Computed values

Zn4SSe2Te in No. 121 by hybrid DFT (HSE06) -> theoretical band gap 2.41 eV
TlMgYCl6 in No. 149 by vdW-DF2 -> theoretical band gap 4.28 eV